Calculated properties

hexagonal Mo$_6$Mn$_6$P$_7$ in P$\bar{6}$ by r²SCAN -> unit-cell volume 260.9 Å³, number of atoms in the cell 19
rhombohedral In$_3$Al$_5$P$_6$As$_2$ in R3m by PET-MAD-S 1.6 (machine-learned potential) -> unit cell volume (hexagonal axes) 1105 Å³, number of formula units Z 3
monoclinic NiAl$_3$ in C2/m by GGA-PBE -> unit-cell volume 116.5 Å³, number of formula units Z 2, volume per atom 14.57 Å³
Li3AgLu4Se8 in P-3m1 by r²SCAN -> unit cell volume 362.4 Å³, number of atoms in the cell 16
cubic YLaAl$_4$ in F$\bar{4}$3m by GGA-PBEsol -> conventional cell volume 501.5 Å³, number of atoms in the cell 24
orthorhombic HfZr$_2$SnO$_8$ in Amm2 by GGA-PBE -> cell volume 278.8 Å³, number of atoms in the cell 24, volume per atom 11.62 Å³
tetragonal ZrGeO$_4$ in P4/nbm by SevenNet-l3i5 (machine-learned potential) -> unit cell volume (Z = 2) 128.8 Å³
orthorhombic ordered MnFeIn$_{0.5}$Ga$_{1.5}$ in Fmmm by GGA-PBEsol (remark: not the ground state) -> volume of the conventional unit cell 428.2 Å³, number of atoms in the cell 32